Simulation summary

TiMoB4 (space group Immm, #71)
functional: PBEsol
calculated density: 6.13 g/cm3
DOS at the Fermi level: 0.32 per eV per atom

chalcopyrite LiInTe2 (space group I-42d, #122)
functional: r2SCAN
calculated density: 4.69 g/cm3
formation energy ΔEcp relative to the most competing phases: -39 meV/atom
cohesive energy Ec: 2.91 eV per atom
measured: density 4.87 g/cm³ (tetragonal)

SnI2F2 (space group P2/c, #13)
functional: r²SCAN+rVV10
calculated density: 4.30 g/cm3
formation energy ΔEcp relative to the most competing phases: 46 meV/atom
cohesive energy Ec: 3.14 eV per atom

GdIr4B4 (space group P4_2/n, #86)
functional: r2SCAN
calculated density: 13.99 g/cm3
formation energy ΔEcp relative to the most competing phases: -46 meV/atom
cohesive energy Ec: 6.98 eV per atom
DOS at the Fermi level: 0.24 per eV per atom

YSeF (space group P6_3/mmc, #194)
functional: r2SCAN
calculated density: 4.83 g/cm3
formation energy ΔEcp relative to the most competing phases: 39 meV/atom
cohesive energy Ec: 5.68 eV per atom

PrCu2Ga (space group Fm-3m)
functional: r2SCAN
calculated density: 7.83 g/cm3
DOS at the Fermi level: 0.322 per eV per atom

ScVCrH7 (space group Cmcm, #63)
functional: r2SCAN
calculated density: 3.84 g/cm3
cohesive energy Ec: 3.12 eV per atom
DOS at the Fermi level: 0.208 per eV per atom

CeIrSi (space group P2_13, #198)
functional: r2SCAN
calculated density: 9.38 g/cm3
formation energy ΔEcp relative to the most competing phases: -5 meV/atom
cohesive energy Ec: 6.30 eV per atom
DOS at the Fermi level: 0.62 per eV per atom

Sc4Fe5Co3 (space group P2, #3)
functional: PBE
calculated density: 6.23 g/cm3
formation energy ΔEcp relative to the most competing phases: -3 meV/atom
cohesive energy Ec: 4.99 eV per atom
DOS at the Fermi level: 0.69 per eV per atom

MoSi2-type Hf2Cu
functional: r²SCAN+rVV10
calculated density: 12.71 g/cm3
formation energy ΔEcp relative to the most competing phases: -51 meV/atom
cohesive energy Ec: 5.99 eV per atom
DOS at the Fermi level: 0.47 per eV per atom

KBi (space group P4/mmm)
functional: vdW-DF-cx
calculated density: 5.98 g/cm3
formation energy ΔEcp relative to the most competing phases: 17 meV/atom
DOS at the Fermi level: 0.39 per eV per atom

RuIrO4 (space group I4_1md, #109)
functional: r2SCAN
calculated density: 9.38 g/cm3
cohesive energy Ec: 5.21 eV per atom
DOS at the Fermi level: 0.226 per eV per atom

Ta2Os (space group C2/m, #12)
functional: PBE
calculated density: 18.19 g/cm3
formation energy ΔEcp relative to the most competing phases: 43 meV/atom
cohesive energy Ec: 8.51 eV per atom
DOS at the Fermi level: 0.59 per eV per atom

Cs2NbO3F (space group Cm, #8)
functional: r²SCAN+rVV10
calculated density: 5.55 g/cm3
formation energy ΔEcp relative to the most competing phases: 5 meV/atom
cohesive energy Ec: 5.35 eV per atom

YMnFeO4 (space group C2/m, #12)
functional: r2SCAN
calculated density: 4.97 g/cm3
formation energy ΔEcp relative to the most competing phases: 28 meV/atom
cohesive energy Ec: 5.89 eV per atom

K2CoGaO4 (space group C2, #5)
functional: r²SCAN+U
calculated density: 3.76 g/cm3
formation energy ΔEcp relative to the most competing phases: 16 meV/atom